{"formula": "BaCu", "sg": "R3̄m, rhombohedral", "xc": "r2SCAN+rVV10", "cell volume V (hexagonal axes, 12 atoms) [Å³]": 417.5}
{"formula": "RbSrSb", "sg": "P4/nmm, tetragonal", "xc": "PET-OMat-S+D3(BJ) (machine-learned potential)", "cell volume (Z = 2) [Å³]": 265.5, "volume per atom [Å³]": 44.24}
{"formula": "RbSrBiBr₆", "sg": "P312, trigonal", "xc": "HSE", "cell volume (Z = 1) [Å³]": 387.3}
{"formula": "GaAlSb₂", "sg": "F4̄3m, cubic", "xc": "PET-OMat-S (machine-learned potential)", "unit cell volume [Å³]": 1929, "number of atoms in the cell": 64}
{"formula": "Ni₃SnN", "sg": "Pm3̄m, cubic", "xc": "LAK", "unit cell volume (5 atoms) [Å³]": 60.81, "volume per atom [Å³]": 12.16}
{"formula": "ScSi₂", "sg": "Cmcm, orthorhombic", "xc": "HSE", "cell volume V (Z = 4) [Å³]": 199.5}
{"formula": "Cs₂PbSnI₆", "sg": "P4/m, tetragonal", "xc": "RPBE", "unit cell volume [Å³]": 513.7, "number of atoms in the cell": 10}
{"formula": "Sr3Ir", "sg": "Cmcm", "xc": "r2SCAN+rVV10", "volume of the unit cell [Å³]": 572.2, "number of formula units Z": 4}
{"formula": "FeAs₄", "sg": "C2/c, monoclinic", "xc": "r²SCAN", "unit cell volume (40 atoms) [Å³]": 723.6, "volume per atom [Å³]": 18.09}
{"formula": "K2NiF4-type Sr₂RuO₄", "xc": "MACE-MPA-0 (machine-learned potential)", "cell volume (Z = 2) [Å³]": 196.8}
{"formula": "TiHf₂NbO₈", "sg": "C222, orthorhombic", "xc": "GGA-PBEsol", "remark": "doubtful", "unit cell volume [Å³]": 313.4, "number of formula units Z": 2, "volume per atom [Å³]": 13.06}
{"formula": "NiSn", "sg": "P6₃/mmc, hexagonal", "xc": "PET-OMat-S (machine-learned potential)", "unit cell volume (4 atoms) [Å³]": 69.78}
{"formula": "TiSeTe", "sg": "P3m1, trigonal", "xc": "LDA", "volume of the conventional unit cell [Å³]": 67.19, "number of formula units Z": 1}
{"formula": "S", "sg": "P3221", "xc": "LDA", "remark": "doubtful: it relaxed to a cell whose proportions differ from the given one's by over 8%", "cell volume [Å³]": 191.4, "number of atoms in the cell": 9}
{"formula": "Sc2HfNbGe2", "sg": "P-4m2", "xc": "r²SCAN", "unit-cell volume (Z = 1) [Å³]": 118.5}
{"formula": "AgAl₃", "sg": "P6̄m2, hexagonal", "xc": "GGA-PBEsol", "volume of the conventional unit cell (Z = 1) [Å³]": 65.27}